Task: estimate the hybrid DFT (HSE06) result for α-RbAlF4 [P4/mbm, No. 127].
Answer: conventional cell volume (12 atoms) 169.2 Å³

Q: What does DFT-PBEsol give for TaV5CrGa [Pmm2, No. 25]?
A: The conventional cell volume is 107.9 Å³ and the number of atoms in the cell is 8.

Q: What does DFT-PBEsol give for rhombohedral LaGaO3 [R-3c, No. 167]?
A: The conventional cell volume (hexagonal axes, 30 atoms) is 351.1 Å³.

Task: estimate the rev-vdW-DF2 result for TlLuHgSe3 [P-1].
Answer: conventional cell volume 333.2 Å³ and number of atoms in the cell 12

Task: estimate the DFT-PBE result for ThCoAl [P-62m].
Answer: conventional cell volume 171.2 Å³ and number of formula units Z 3

Q: What does DFT (r2SCAN) give for Ca3Al3N5 [P-1]?
A: The conventional cell volume (22 atoms) is 290.4 Å³.

Task: estimate the DFT-PBE result for Sn7Si [P-43m, No. 215].
Answer: conventional cell volume 275.2 Å³ and number of atoms in the cell 8

Task: estimate the EAM (force field) result for MoPtNi2 [I-4m2, No. 119].
Answer: conventional cell volume (8 atoms) 103.0 Å³ and volume per atom 12.88 Å³

Q: What does DFT (LDA) give for ZnTe [R3m]?
A: The conventional cell volume (hexagonal axes) is 492.2 Å³ and the number of atoms in the cell is 18.

Q: What does DFT (LDA) give for GaAl4Sb5 [R3m]?
A: The conventional cell volume (hexagonal axes) is 848.0 Å³, the number of atoms in the cell is 30 and the volume per atom is 28.27 Å³.

Task: estimate the DFT-PBE result for rock-salt RbI.
Answer: conventional cell volume (Z = 4) 419.7 Å³

Q: What does DFT-PBE give for AgInCuSn [Pm]?
A: The conventional cell volume is 168.1 Å³, the number of formula units Z is 2 and the volume per atom is 21.01 Å³.

Task: estimate the DFT (r2SCAN) result for Ti8MnPd3In4 [P4/mmm].
Answer: conventional cell volume 279.4 Å³ and number of formula units Z 1

Task: estimate the DFT (LDA) result for cubic CsGeBr3 [Pm-3m].
Answer: conventional cell volume (5 atoms) 157.7 Å³ and volume per atom 31.55 Å³

Task: estimate the DFT (r2SCAN) result for BaHN [Pnma].
Answer: conventional cell volume (12 atoms) 213.2 Å³

Q: What does DFT-PBEsol give for FrYSe2 [R-3m]?
A: The conventional cell volume (hexagonal axes, Z = 3) is 383.8 Å³ and the volume per atom is 31.98 Å³.